Calculated properties

LDA predicts that Ti$_2$WAl$_9$ in Fmmm, #69 has a unit cell volume (Z = 4) of 711.2 Å³ and a volume per atom of 14.82 Å³.

PBE gives Pd$_2$NI in P4$_2$, #77 a unit-cell volume (16 atoms) of 350.2 Å³ and a volume per atom of 21.89 Å³.

PBE gives NiPt3Si4 in I4mm a unit cell volume of 226.0 Å³ and a number of atoms in the cell of 16.

r²SCAN predicts that Mn$_4$NbS$_8$ in Cm, #8 has a cell volume (26 atoms) of 513.5 Å³.

PBEsol gives CdCoF5 in Immm a cell volume (14 atoms) of 199.1 Å³ and a volume per atom of 14.22 Å³.

LDA gives RhCuF8 in Imm2 a unit cell volume of 229.0 Å³ and a number of formula units Z of 2.

HSEsol gives LaPtSn in P$\bar{6}$m2, #187 a volume of the conventional unit cell of 72.15 Å³ and a number of formula units Z of 1.

r²SCAN predicts that KNaCmF$_6$ in P$\bar{3}$, #147 has a unit cell volume (18 atoms) of 254.0 Å³ and a volume per atom of 14.11 Å³.

r²SCAN predicts that two-layer pseudowollastonite (calcium metasilicate) has a unit-cell volume (60 atoms) of 792.0 Å³ and a volume per atom of 13.20 Å³.

r2SCAN+D3(BJ) predicts that TaNTe in R-3m has a unit cell volume (hexagonal axes, 18 atoms) of 334.3 Å³ and a volume per atom of 18.57 Å³.

PBE gives LaYGa$_2$O$_6$ in P4/mmm, #123 a volume of the unit cell of 116.4 Å³ and a number of atoms in the cell of 10.

PBEsol predicts that Zr$_8$Cr in I4/mmm, #139 has a volume of the conventional unit cell of 373.8 Å³ and a number of formula units Z of 2.